Simulation summary

trigonal FeGaN2 (P3m1) / DFT-r2SCAN / conventional cell volume (Z = 1): 45.52 Å³
triclinic Ca4Zr4S11O (P1) / SevenNet-l3i5 (machine-learned potential) / conventional cell volume: 436.8 Å³ / number of atoms in the cell: 20